Computed values

Task: estimate the PBE result for La3PdAl3Ge2 in P-62m, No. 189.
Answer: calculated E_g 0.00 eV

Q: What does HSE06 give for InGaHfS5 in P-3m1?
A: The calculated E_g is 1.47 eV.

Q: What does HSE06 give for MgCd(BF4)F3 in R-3?
A: The calculated E_g is 7.74 eV.

Task: estimate the r2SCAN result for Ni3SnSbS2 in R-3m, No. 166.
Answer: calculated E_g 0.00 eV

Task: estimate the WC result for FeNi2O4 in Fd-3m, No. 227 (remark: doubtful).
Answer: calculated E_g 0.00 eV

Q: What does HSE06 give for K3Ag3Bi2 in R-3m, No. 166?
A: The calculated E_g is 1.48 eV.

Task: estimate the PBE result for a (0001) slab of hexagonal WSi2 in P6222, No. 180 (11.0 Å thick).
Answer: calculated E_g 0.00 eV
When WSi2 (hexagonal, P6222) is measured, the band gap is 0.4 eV (film, resistivity vs temperature).

Q: What does LDA give for hcp Ag in P63/mmc, No. 194 (P = 1.5 GPa)?
A: The calculated E_g is 0.00 eV.
Measurements on Ag (phase not stated) at ambient pressure find a band gap of 0 eV (a metal, no gap).